First-principles data

crystal & symmetry & method & remark & result \\
\hline
Ca3ZnSn2 & P4/mmm & SevenNet-l3i5 (machine-learned potential) & - & unit cell volume (Z = 1) 164.6 Å³ \\
thortveitite-type Mn2P2O7 & C2/m & PBE+D3 & D3 may have made this false & cell volume V (Z = 2) 253.4 Å³ \\
Sr2Co2O5 & Cc & r²SCAN & - & volume of the unit cell 479.5 Å³; number of formula units Z 4; volume per atom 13.32 Å³ \\
LiN3 & C2/m & r²SCAN & - & unit cell volume 85.56 Å³; number of atoms in the cell 8 \\
Y3Sn5 & Fdd2 & r²SCAN & - & volume of the unit cell 1739 Å³; number of formula units Z 8 \\
MgCd5S4Te2 & P3m1 & MACE-MPA-0 (machine-learned potential) & - & unit cell volume 352.8 Å³; number of formula units Z 1 \\
NiIrAsO6 & P-31c & r²SCAN+U & - & volume of the conventional unit cell (18 atoms) 184.5 Å³; volume per atom 10.25 Å³ \\
In3Ag5O4 & Cmmm & PBE & - & volume of the conventional unit cell (Z = 2) 424.0 Å³ \\